BiSnKAs₂ (space group R3m, no. 160) / r²SCAN with spin-orbit coupling / uniaxial spin fraction at the CB edge (r2SCAN) 50 % / conduction-band-edge spin splitting calculated with r²SCAN 815 meV / r²SCAN spin-splitting energy ΔE at the VBM 92 meV / r²SCAN conduction-band-edge Rashba constant 1.42 eV Å / valley splitting Δ_v of the valence band edge at the r²SCAN level 0.000 meV